Computed values

With PBE+D3(BJ), we obtain for Au2CdGeO4 [P-3m1] a volume of the unit cell (8 atoms) of 108.7 Å³ and a volume per atom of 13.58 Å³. With SevenNet-0 (machine-learned potential), we obtain for Nb8Pb [I4/mmm] a volume of the unit cell (18 atoms) of 339.5 Å³. With DFT (PBEsol), we obtain for half-Heusler MgCuSb [F-43m] a volume of the unit cell (12 atoms) of 234.5 Å³. Calculations on HgSSeZn [R3m] with PET-OMAD-S (machine-learned potential) yield a volume of the unit cell (hexagonal axes) of 1140 Å³ and a number of formula units Z of 12. Calculations on MgZrCo2 [Fm-3m] with WC yield a volume of the unit cell (16 atoms) of 226.8 Å³. Calculations on Au2MgS4Si [Pmn2_1] with PET-OMat-S (machine-learned potential) yield a volume of the unit cell (16 atoms) of 375.1 Å³. With HSE06+D3, we obtain for ClH3Si5 [P3] a volume of the unit cell (9 atoms) of 149.6 Å³ and a volume per atom of 16.62 Å³. With SG4, we obtain for Ni5AgSe [P4/mmm] a volume of the unit cell of 87.35 Å³, a number of atoms in the cell of 7 and a volume per atom of 12.48 Å³. With DFT (PBEsol), we obtain for HfN2Zr [P-1] a volume of the unit cell of 92.55 Å³ and a number of formula units Z of 2. With PET-OMAD-S (machine-learned potential), we obtain for AlInP2 [P3m1] a volume of the unit cell of 254.2 Å³, a number of formula units Z of 3 and a volume per atom of 21.18 Å³. With DFT (PBE), we obtain for NbSiTa2 [Pnma] a volume of the unit cell of 274.2 Å³, a number of formula units Z of 4 and a volume per atom of 17.14 Å³. With HSE06+D3, we obtain for BaSSe [Cmcm] a volume of the unit cell of 365.2 Å³, a number of atoms in the cell of 12 and a volume per atom of 30.43 Å³.